First-principles data

compound & symmetry & theory & unit cell volume [Å³] & number of atoms in the cell \\
\hline
TiPdPt2Si4 & Pm & PET-OMat-S (machine-learned potential) & 122.9 & 8 \\